Simulation summary

I₆LiRb₂V (C2/m)
functional: r2SCAN+rVV10
volume of the conventional unit cell (Z = 2): 746.6 Å³

nickel monoselenide (F-43m)
functional: DFT (r2SCAN)
volume of the conventional unit cell (Z = 4): 147.4 Å³

LiNaNb₂Se₆ (Amm2)
functional: PET-OMat-S (machine-learned potential)
unit cell volume: 711.0 Å³
number of formula units Z: 2

SrCu2Se4 (I41/a)
functional: SCAN+rVV10
cell volume: 672.8 Å³
number of formula units Z: 4